DFT results

We ran vdW-DF-cx on NbMoSeTe3 [#187] (-0.75% uniaxial strain along [1-100]) and found that its calculated band gap is 0.00 eV.
We ran r2SCAN+rVV10 with HSE06 band edges on PtSeTe on HfSe2 (remark: unreliable, as it has next to no gap) and found that its conduction-band edge of PtSeTe above that of HfSe2 is 0.930 eV.
When glassy germanium-antimony-tellurium (15 at.% Ge, 8 at.% Sb and 77 at.% Te) is calculated with r2SCAN with HSE06's shift (remark: a learned potential made the glass; this method failed a lab check: Tauc gap, between like materials), the calculated optical gap E_opt from Tauc extrapolation is 0.457 eV.
We ran r2SCAN+rVV10 on the tetragonal HfO2(100) (distorted by relaxation)/fcc Au(110) interface (remark: this method missed its lab check) and found that its total (electronic + ionic) dielectric constant of the film's bulk phase along the interface normal is 89.9 and its electronic contribution to the film material's bulk dielectric constant along the normal is 4.92.
We ran r2SCAN+rVV10 on Cs8As2Se [Immm] and found that its CBM effective mass is 0.36 m_e.
We ran DFT (r2SCAN) on Ta6InSb [#200] and found that its 400–700 nm absorption cross section per volume of a sphere in water in the small-particle limit is 11 μm²/μm³ and its 700–1350 nm absorption cross section per volume of a sphere in water in the small-particle limit is 4.6 μm²/μm³.
We ran DFT (r2SCAN) on HfZn2Al3 [#65] (remark: metallic, and in good metals electrons carry most of the heat) and found that its ratio of bulk modulus to shear modulus is 1.54, its P-wave velocity VP is 5.40 km s⁻¹, its shear sound velocity is 3.18 km s⁻¹, its average sound velocity is 3.53 km s⁻¹, its Debye temperature (ΘD) is 417 K and its κ_min is 1.0 W/(m·K).
We ran DFT (r2SCAN) on TiRh [P4/mmm] and found that its relative change in cell parameter a (%) for a relative volume change of 1% is 0.35 and its axial strain εc (%) at a volume strain of 1% is 0.31.
When Pt2CuIn [#123] is calculated with PBEsol+SOC, the energy of the highest-frequency phonon mode is 28 meV.
We ran DFT (r2SCAN) on CuInGeS4 [#82] and found that its root-mean-square displacement of copper along the c axis at 298 K is 0.127 angstrom, its r.m.s. amplitude of thermal vibration of Cu transverse to the c-axis at T = 298 K is 0.131 angstrom, its root-mean-square displacement of indium along the c axis at 298 K is 0.114 angstrom, its r.m.s. amplitude of thermal vibration of In transverse to the c-axis at T = 298 K is 0.103 angstrom, its root-mean-square displacement of germanium along the c axis at 298 K is 0.091 angstrom and its r.m.s. amplitude of thermal vibration of Ge transverse to the c-axis at T = 298 K is 0.101 angstrom.
When LaCo3Cr4O12 [Im-3] (at 300 K) is calculated with r2SCAN+U, the frequency below which phonons contribute 50% of κL is 79 1/cm and the frequency below which phonons contribute 90% of κL is 247 1/cm.
We ran DFT (r2SCAN) on Sc4ZrN5 [Immm] (remark: metallic, and in good metals electrons carry most of the heat) and found that its electronic thermal conductivity from the Wiedemann–Franz law at 300 K is 46 W/(m·K), its ratio of bulk modulus to shear modulus is 1.29, its P-wave velocity VP is 9.62 km s⁻¹, its shear sound velocity is 5.94 km s⁻¹, its average sound velocity is 6.55 km s⁻¹, its Debye temperature (ΘD) is 864 K and its κ_min is 2.3 W/(m·K).
When Cr on Cu's site in SrCuSeF [P4/nmm] is calculated with hybrid DFT (HSE06), the (+/0) charge transition level above the VBM is 0.55 eV and the (+/0) charge transition level below the CBM is 1.93 eV.
We ran DFT (r2SCAN) on Hf2VFeAl2 [#63] and found that its compression modulus is 125 GPa.
When V3Cr2W7 [#71] (+2.4% biaxial strain in the (100) plane) is calculated with hybrid DFT (HSE06), the calculated band gap is 0.00 eV.
We ran revTPSS on InGaPSb [Pmm2] and found that its volume per atom is 27.1 Å3/atom.
We ran HSE06+D3 on In4AlGaTe2Se4 [#8] and found that its calculated band gap is 1.33 eV.
We ran hybrid DFT (HSE06) on a chemically disordered alloy of MoTe1.767S0.233 [#194] and found that its energy separation between the VBM and the lowest conduction band at the K point is 1.39 eV.
We ran r2SCAN+U and HSE06 on MgInMoO4 [#74] and found that its static dielectric constant κ is 9.1.
When Na2CeN2 [#164] is calculated with r2SCAN+rVV10, the volume per atom is 14.9 Å3/atom.
When Ba2SiP2 [#14] is calculated with r2SCAN+rVV10 and r2SCAN, the average LO phonon energy is 25 meV.
When CoMoO3(SeO3)·H2O [#2] is calculated with r2SCAN+U, the formation energy per atom is -1.39 eV atom⁻¹.
When CuInSnSe4 [#74] is calculated with r2SCAN+rVV10, the energy above hull (E_hull) is 3 meV/atom, the E_coh is 3.50 eV atom⁻¹, the crystal density is 6.10 g/cm³ and the E_form (SOC) is -0.491 eV atom⁻¹. Experimentally, CuInSnSe4 (tetragonal) has a density of 5.7 g/cm³ (experimental).
When HfFeIrAl [F-43m] is calculated with v2-sregTM, the calculated band gap is 0.41 eV.
When Ru3PdAl4 [#229] is calculated with DFT (r2SCAN), the calculated band gap is 0.00 eV.
We ran r2SCAN+U on NiPO4 [Pna21] and found that its number of electrons in occupied 3d states per Ni atom is 7.8, its VBM-referenced center of mass of the occupied Ni 3d partial DOS is -4.45 eV, its number of electrons in occupied 3p states per P atom is 1.0, its VBM-referenced center of mass of the occupied P 3p partial DOS is -4.98 eV, its number of electrons in occupied 2p states per O atom is 5.0 and its VBM-referenced center of mass of the occupied O 2p partial DOS is -2.83 eV.
We ran DFT (PBEsol) on Sr2ScTaO6 [P4/mmm] and found that its compression modulus is 164 GPa.
We ran hybrid DFT (HSE06) on a Nb atom occupying a Si lattice site (Nb_Si) in silicon diphosphate [#176] and found that its (+/0) charge transition level above the VBM is 3.68 eV, its (+/0) charge transition level below the CBM is 4.50 eV, its (0/-) charge transition level above the VBM is 5.47 eV and its (0/-) charge transition level below the CBM is 2.72 eV.
When RbAgGa2Cl8 [#147] is calculated with r2SCAN+rVV10 shifted to the HSE06 gap, the optical absorption edge at 1 μm⁻¹ (direct transitions only) is 5.24 eV, the calculated absorption onset relative to the band gap is 0.63 eV, the optical absorption edge at 10 μm⁻¹ (direct transitions only) is 5.69 eV, the linear absorption coefficient (direct transitions, 589 nm) is 0.00 per μm and the ideal solar cell efficiency for a 0.5 μm thick absorber with direct absorption only is 0.0 %.
We ran r2SCAN, Reuss's bound at 300 K on Hf2Ir5Be2Al [P4/mbm] and found that its bulk modulus in the Reuss approximation at T = 300 K from the r2SCAN meta-GGA is 236.7 GPa.
We ran DFT (r2SCAN) on A15 Mo3Ge [#223] and found that its number of electrons in occupied 4d states per Mo atom is 5.3, its molybdenum 4d band centre (filled states only, Fermi level at zero) is -3.09 eV, its number of electrons in occupied 4s states per Ge atom is 1.2, its germanium 4s band centre (filled states only, Fermi level at zero) is -10.40 eV, its number of electrons in occupied 4p states per Ge atom is 2.8 and its germanium 4p band centre (filled states only, Fermi level at zero) is -4.52 eV.
We ran r2SCAN+U on Ca2TaMoO6 [#11] and found that its crystal density is 6.14 g/cm³ and its signed distance to the hull of all other phases (positive above) is -13 meV/atom.